We ran r²SCAN on KTcH7 (I4/mmm, No. 139) and found that its volume of the conventional unit cell is 531.7 Å³ and its number of formula units Z is 4.
We ran r²SCAN on Mo4Ir3Ni3 (P3m1, No. 156) (remark: doubtful) and found that its volume of the unit cell (Z = 1) is 139.7 Å³.
When AlGaSSe2 (Pmm2, No. 25) is calculated with PET-OMat-S (machine-learned potential), the cell volume V is 569.2 Å³ and the number of formula units Z is 4.
We ran PET-OMAD-S (machine-learned potential) on Ag2ZnPbS2Te2 (Fmm2) and found that its unit-cell volume (Z = 4) is 856.4 Å³ and its volume per atom is 26.76 Å³.
When B4C (Cm) is calculated with r²SCAN, the cell volume is 216.6 Å³, the number of atoms in the cell is 30 and the volume per atom is 7.220 Å³.
When Pt4Si (P4/nmm, No. 129) is calculated with r2SCAN+D3(BJ), the cell volume (10 atoms) is 151.8 Å³ and the volume per atom is 15.18 Å³.
When Nb2Si3C5 (P3m1) is calculated with PBE, the unit cell volume (10 atoms) is 120.3 Å³ and the volume per atom is 12.03 Å³.
We ran HSE06 on Sc2TlInSe4 (P2/m, No. 10) and found that its unit-cell volume is 207.6 Å³, its number of atoms in the cell is 8 and its volume per atom is 25.95 Å³.
When Pd6HfGe4 (P-6m2, No. 187) is calculated with vdW-DF2, the unit cell volume is 199.9 Å³ and the number of formula units Z is 1.
When Zr2VRu3Si3 (Amm2, No. 38) is calculated with SevenNet-0 (machine-learned potential), the conventional cell volume (Z = 2) is 276.2 Å³.
When 1T-TaSe2 (P-3m1, No. 164) is calculated with rev-vdW-DF2, the unit cell volume (Z = 1) is 65.37 Å³.
We ran PET-OMat-S (machine-learned potential) on PbSi2CGe2 (P3m1, No. 156) and found that its unit cell volume is 125.8 Å³, its number of formula units Z is 1 and its volume per atom is 20.96 Å³.
We ran PET-MAD-S 1.6 (machine-learned potential) on Cu4S3O (I-42m, No. 121) and found that its unit-cell volume is 249.1 Å³, its number of formula units Z is 2 and its volume per atom is 15.57 Å³.
When gamma-Si3N4 (Fd-3m, No. 227) is calculated with BLYP, the unit-cell volume is 482.2 Å³, the number of atoms in the cell is 56 and the volume per atom is 8.610 Å³.
We ran PBEsol on MgHgBeS3 (P3m1, No. 156) and found that its conventional cell volume is 123.3 Å³ and its number of atoms in the cell is 6.
When TiNiSi2 (Cmcm, No. 63) is calculated with PBEsol, the cell volume V is 214.2 Å³, the number of formula units Z is 4 and the volume per atom is 13.38 Å³.
We ran r²SCAN on LaMg8Al4 (I4/mmm) and found that its conventional cell volume is 555.4 Å³, its number of formula units Z is 2 and its volume per atom is 21.36 Å³.
We ran PBEsol on ZnSnO2 (I4mm, No. 107) and found that its cell volume (8 atoms) is 127.5 Å³.
We ran PBE on HfSiSe4 (P-4m2, No. 115) and found that its volume of the conventional unit cell is 140.2 Å³ and its number of formula units Z is 1.
We ran PET-OMAD-S (machine-learned potential) on CaRu2Ge2 (I4/mmm, No. 139) and found that its unit cell volume (Z = 2) is 176.8 Å³ and its volume per atom is 17.68 Å³.
We ran rSCAN on NaSbTe2 (R-3m, No. 166) and found that its volume of the unit cell (hexagonal axes, Z = 3) is 381.5 Å³.
We ran MACE-MPA-0 (machine-learned potential) on Ta2Al3C4 (P63/mmc, No. 194) and found that its conventional cell volume is 202.8 Å³ and its number of atoms in the cell is 18.
We ran r²SCAN on MnPd8Al2 (Immm, No. 71) and found that its volume of the conventional unit cell is 329.1 Å³ and its number of formula units Z is 2.
When Ta2Si (I4/mcm, No. 140) is calculated with r²SCAN, the unit cell volume is 192.2 Å³ and the number of atoms in the cell is 12.